crystal & symmetry & system & theory & remark & result & measured \\
\hline
alpha-Zr & P63/mmc, #194 & - & r2SCAN meta-GGA & - & distance to the convex hull 12 meV atom⁻¹; atomisation energy per atom 5.68 eV atom⁻¹; DOS at EF 0.76 per eV per atom; unrenormalized Sommerfeld coefficient γ0 1.80 mJ/(mol K²); ρ_calc 6.45 g/cm³ & cohesive energy = 6.31 eV per atom (heat of atomization), Sommerfeld coefficient = 2.8 mJ/(mol K²) (hex), density = 6.49 g/cm³ (hcp, 298 K) \\
Ga2CoTa3C & Fd-3m, #227 & - & r2SCAN meta-GGA & - & distance to the convex hull 0.0 meV atom⁻¹; atomisation energy per atom 6.52 eV atom⁻¹; DOS at EF 0.37 per eV per atom; unrenormalized Sommerfeld coefficient γ0 6.02 mJ/(mol K²); ρ_calc 13.15 g/cm³; ΔEf with SOC -0.540 eV atom⁻¹ & - \\
PdNiBaP4 & I-4m2, #119 & - & PBEsol+DMFT & - & Sommerfeld coefficient γ 5.705 mJ/(mol K²) & - \\
Au3Cu4Mn & Pmma, #51 & - & r2SCAN meta-GGA & - & distance to the convex hull 62 meV atom⁻¹; atomisation energy per atom 3.70 eV atom⁻¹; DOS at EF 0.29 per eV per atom; unrenormalized Sommerfeld coefficient γ0 5.44 mJ/(mol K²); ρ_calc 13.1 g/cm³; ΔEf with SOC -0.085 eV atom⁻¹ & - \\
Al6Ga2Mn & P-62m, #189 & P-62m site ordering, fraction of unlike pairs = 67% & PBEsol+DMFT & not the ground state & Sommerfeld coefficient γ 9.603 mJ/(mol K²) & - \\
Ni2MgO4 & I41/amd, #141 & - & r2SCAN meta-GGA & - & distance to the convex hull 29 meV atom⁻¹; atomisation energy per atom 4.81 eV atom⁻¹; DOS at EF 0.03 per eV per atom; unrenormalized Sommerfeld coefficient γ0 0.49 mJ/(mol K²); ρ_calc 4.93 g/cm³ & - \\
Ba3Cr2MoO9 & P63/mmc & - & r2SCAN+U & - & vibrational entropy at 50 K 22 J/(mol K); vibrational entropy at 100 K 81 J/(mol K); vibrational entropy at 200 K 207 J/(mol K); vibrational entropy at 298 K 314 J/(mol K); vibrational entropy at 600 K 543 J/(mol K); vibrational entropy at 1000 K 726 J/(mol K) & - \\
NiTa4 & Fmmm, #69 & - & PBEsol+DMFT & - & Sommerfeld coefficient γ 12.765 mJ/(mol K²) & - \\
CaGaTeO5 & C2/c & - & r2SCAN meta-GGA & - & distance to the convex hull 136 meV atom⁻¹; atomisation energy per atom 4.60 eV atom⁻¹; DOS at EF 0.11 per eV per atom; unrenormalized Sommerfeld coefficient γ0 2.08 mJ/(mol K²); ρ_calc 4.91 g/cm³; ΔEf with SOC -1.914 eV atom⁻¹ & - \\
HgMg3Se4 & P-43m, #215 & - & r2SCAN+rVV10 & - & isochoric molar heat capacity at 50 K 69.6 J/(mol K); isochoric molar heat capacity at 100 K 124.0 J/(mol K); isochoric molar heat capacity at 200 K 171.2 J/(mol K); isochoric molar heat capacity at 298 K 185.6 J/(mol K); isochoric molar heat capacity at 600 K 196.0 J/(mol K); isochoric molar heat capacity at 1000 K 198.4 J/(mol K) & - \\
Ni3PtN & Pm-3m & - & PBEsol+DMFT & - & Sommerfeld coefficient γ 17.170 mJ/(mol K²) & - \\
TiHf3Sb2P2 & P3m1, #156 & - & r2SCAN meta-GGA & - & distance to the convex hull 3 meV atom⁻¹; atomisation energy per atom 5.53 eV atom⁻¹; DOS at EF 0.25 per eV per atom; unrenormalized Sommerfeld coefficient γ0 4.80 mJ/(mol K²); ρ_calc 9.26 g/cm³; ΔEf with SOC -1.079 eV atom⁻¹ & - \\